Simulation summary

r2SCAN+rVV10 with HSE06 band edges run on SrSeO3 (P21/c), Na on Sr's site, in the growth that favours it most (remark: further charges may be stable) finished: midgap formation energy = -0.36 eV
r2SCAN+rVV10 with HSE06 band edges run on barium silver tin selenide BaAg2SnSe4 (I222), V_{Se} center, at the allowed chemical potentials that minimize its formation energy (remark: further charges may be stable) finished: midgap formation energy = 1.07 eV
r2SCAN+rVV10 with HSE06 band edges run on potassium beryllium phosphide K4BeP2 (R-3m), Al_{Be} center, at the allowed chemical potentials that minimize its formation energy finished: midgap formation energy = 0.86 eV
r2SCAN with HSE06 band edges run on elpasolite Cs2F6NaSc, O_{F} center, at the allowed chemical potentials that minimize its formation energy finished: midgap formation energy = 1.42 eV
r2SCAN+rVV10 with HSE06 band edges run on As3Ga5Se3 (Pmm2), F_{Se} center, 1b position, fractional coordinates 0, 0.5, 0.76, optimal growth conditions for forming the defect finished: midgap formation energy = 0.91 eV
r2SCAN+rVV10 with HSE06 band edges run on As4CdIn4Se (R3m), Se_{As} center, under growth conditions most conducive to the defect, on the 3a site at (0, 0, 0.05) (remark: Its formation energy is below zero at every Fermi level, so either the crystal takes up this defect in bulk, or a competing phase that would limit it isn't listed) finished: midgap formation energy = -0.49 eV
r2SCAN with HSE06 band edges run on orthorhombic Y2W3O12 (Pbcn), Pr on Y's site, in the growth that favours it most finished: midgap formation energy = 0.56 eV
r2SCAN with HSE06 band edges run on weberite Ca2O7Sb2, Sb_{i} center, at the allowed chemical potentials that minimize its formation energy (remark: further charges may be stable) finished: midgap formation energy = 2.83 eV
r2SCAN+rVV10 with HSE06 band edges run on fibrous red P, Se_{P} center, 2i site at (0.29, 0.37, 0.33), under the growth conditions most favorable for the defect finished: midgap formation energy = 0.81 eV
r2SCAN+rVV10 with HSE06 band edges run on AgCuSe4SnZn (I-4), H_{i} center, at the allowed chemical potentials that minimize its formation energy finished: midgap formation energy = 1.38 eV
r2SCAN+rVV10 with HSE06 band edges run on Ga4GeSb2Te (I-42m), Sb_{Te} center, at the allowed chemical potentials that minimize its formation energy finished: midgap formation energy = -0.18 eV
r2SCAN with HSE06 band edges run on calcium platinum oxide Ca2Pt3O8 (R-3m), V_{O} center, 6c site (0, 0, 0.1), in equilibrium with the host's decomposition products (remark: further charges may be stable) finished: midgap formation energy = 1.55 eV
r2SCAN+rVV10 with HSE06 band edges run on potassium neodymium sulfide KNdS2 (R-3m), V_{Nd} center, at the allowed chemical potentials that minimize its formation energy (remark: further charges may be stable) finished: midgap formation energy = 2.75 eV
r2SCAN with HSE06 band edges run on ordered ZnSe0.75S0.25 (P-43m), Se_{S} center, at the allowed chemical potentials that minimize its formation energy finished: midgap formation energy = -0.09 eV
r2SCAN+rVV10 with HSE06 band edges run on ordered Ga0.5Al0.5Sb (I-42d), V_{Ga} center, at the allowed chemical potentials that minimize its formation energy (remark: further charges may be stable) finished: midgap formation energy = 1.78 eV
r2SCAN+rVV10 with HSE06 band edges run on half-Heusler BiLaPd, Sb_{Bi} center, at the allowed chemical potentials that minimize its formation energy finished: midgap formation energy = 0.07 eV
r2SCAN with HSE06 band edges run on Ba3ZnPtO6 (R-3c), Li on Zn's site, in the growth that favours it most finished: midgap formation energy = -1.13 eV
r2SCAN+rVV10 with HSE06 band edges run on ordered Mg0.5Zn0.5Te (P-4m2), V_{Te} center, at the allowed chemical potentials that minimize its formation energy (remark: further charges may be stable) finished: midgap formation energy = 2.49 eV
r2SCAN+rVV10 with HSE06 band edges run on Zn(NH3)CO3 (Pna21), N on O's site, site 4a at 0.01 0.11 0.72, in equilibrium with the phases into which the crystal would decompose finished: midgap formation energy = 1.95 eV
r2SCAN with HSE06 band edges run on Li2O2 (P-62m), interstitial H, in equilibrium with the phases into which the crystal would decompose (remark: further charges may be stable) finished: midgap formation energy = 0.45 eV
r2SCAN with HSE06 band edges run on BaCa2MgO8Si2 (P-3), V_{Ca} center, at the allowed chemical potentials that minimize its formation energy finished: midgap formation energy = -0.35 eV
r2SCAN with HSE06 band edges run on cubic diamond (C), Br_{C} center, at the allowed chemical potentials that minimize its formation energy finished: midgap formation energy = 19.53 eV
r2SCAN+rVV10 with HSE06 band edges run on Cd3ZnTe4 (I-42m), Li on Cd's site, site 2a at 0 0 0, in the growth that favours it most finished: midgap formation energy = 0.08 eV
r2SCAN with HSE06 band edges run on La2O7Si2 (P1), H_{i} center, at the allowed chemical potentials that minimize its formation energy finished: midgap formation energy = 1.00 eV
r2SCAN with HSE06 band edges run on diamond-cubic Ge (Fd-3m), Bi_{Ge} center, at the allowed chemical potentials that minimize its formation energy finished: midgap formation energy = 1.35 eV
r2SCAN with HSE06 band edges run on CaMgO7P2 (P-1), Al_{Mg} center, at the allowed chemical potentials that minimize its formation energy (remark: further charges may be stable) finished: midgap formation energy = 0.85 eV
r2SCAN with HSE06 band edges run on Bi2O9Si3 (P6_3/m), H_{i} center, at the allowed chemical potentials that minimize its formation energy finished: midgap formation energy = 0.89 eV
r2SCAN with HSE06 band edges run on AgBaO9P3 (P2_12_12_1), H_{i} center, at the allowed chemical potentials that minimize its formation energy finished: midgap formation energy = 1.69 eV
r2SCAN+rVV10 with HSE06 band edges run on ordered GeSe0.75S0.25 (P-1), Zr_{Ge} center, 2i site at (0.24, 0.62, 0.62), under the growth conditions most favorable for the defect (remark: further charges may be stable) finished: midgap formation energy = 2.38 eV
r2SCAN with HSE06 band edges run on strontium zinc arsenide SrZn2As2 (P-3m1), As_{i} center, at the allowed chemical potentials that minimize its formation energy (remark: further charges may be stable) finished: midgap formation energy = 3.15 eV
r2SCAN with HSE06 band edges run on OPYZn (R-3m), vanadium dopant on a zinc site, at the allowed chemical potentials that minimize its formation energy finished: midgap formation energy = 1.23 eV
r2SCAN with HSE06 band edges run on Sc2Se3 (Fddd), Se vacancy, site 16e at 0.37 0.12 0.12, in the growth that favours it most (remark: further charges may be stable) finished: midgap formation energy = 0.90 eV